First-principles data

compound & symmetry & method & remark & result \\
\hline
C₁₀H₁₀Br₂CdN₂S₂ & No. 43 & r²SCAN+rVV10 & - & conventional cell volume 2873 Å³; number of formula units Z 8; volume per atom 13.30 Å³ \\
C4 Ge2 Hf1 Si5 & No. 25 & GFN1-xTB (tight binding) & - & conventional cell volume (12 atoms) 181.1 Å³; volume per atom 15.09 Å³ \\
Cs2 P2 Se6 Sn1 & No. 14 & LAK & it relaxed far from the starting structure & conventional cell volume 1549 Å³; number of atoms in the cell 44 \\
Au2 La2 Mg1 Sn1 & No. 156 & PET-OMat-S (machine-learned potential) & - & conventional cell volume (Z = 1) 160.6 Å³ \\